crystal & space group & case & functional & remark & result \\
\hline
ScLiSi$_2$O$_6$ pyroxene & C2/c & - & r2SCAN & - & crystal density 3.07 g/cc; E$_{compound}$ − E$_{competing}$ phases -5 meV atom⁻¹; cohesive energy E$_c$ 6.37 eV atom⁻¹ \\
argyrodite (Ag$_8$GeS$_6$) & - & antimony incorporated on the germanium sublattice, Δμ at the growth limit of lowest defect ΔH$_f$ & r²SCAN with HSE06 band edges & - & E$_f$(q = +1, E$_F$ = E$_{VBM}$) -0.47 eV \\
In$_6$S$_7$ & P2$_1$/m & holes & r²SCAN with spin–orbit coupling & The undoped crystal's own electrons and holes change the coefficient by 10 μV/K or more up to 10¹⁸ per cm³ at 600 K and up to 10¹⁹ at 900 K, and the second set's often at heavier doping and lower temperature too. Those values, of which some even have their sign reversed, hang on the gap, and on giving electrons and holes the same relaxation time. r2SCAN usually makes a gap too narrow. HSE06 gives these bands a gap of 0.81 eV & maximum power factor per unit relaxation time (PF/τ) at 300 K 3.0 ×10¹⁰ W/(m K² s); maximum power factor per unit relaxation time (PF/τ) at 600 K 7.0 ×10¹⁰ W/(m K² s); maximum power factor per unit relaxation time (PF/τ) at 900 K 9.9 ×10¹⁰ W/(m K² s) \\
K3Bi2NpTe6 & C2/m & - & r²SCAN+rVV10 & - & Np-site μ$_{spin}$ magnitude (incl. SOC) 3.71 μB \\